DFT results

Compound	Space group	Functional	Remark	Result
In2AuDy	#139	DFT-r2SCAN	-	volume of the conventional unit cell (16 atoms) 364.6 Å³; volume per atom 22.79 Å³
SnSiSe4	P-1	rVV10	doubtful: it relaxed to a cell whose proportions differ from the given one's by over 8%	unit cell volume (6 atoms) 148.7 Å³
V3Ru5	Pbam	r2SCAN+SOC	-	unit cell volume 215.3 Å³; number of formula units Z 2; volume per atom 13.46 Å³
Al2YBiO6	Cm	SevenNet-0 (machine-learned potential)	-	conventional cell volume (20 atoms) 240.7 Å³
Cu2ZnSiTeS3	P1	DFT-r2SCAN	-	volume of the unit cell 158.8 Å³; number of formula units Z 1
WCrSr2O6	#139	r2SCAN+U	-	conventional cell volume 243.2 Å³; number of formula units Z 2; volume per atom 12.16 Å³
Co3NaGe2	#191	DFT-PBE	-	unit cell volume 87.48 Å³; number of formula units Z 1
Eu2CuZn	R3m	rVV10	-	cell volume (hexagonal axes, 12 atoms) 337.3 Å³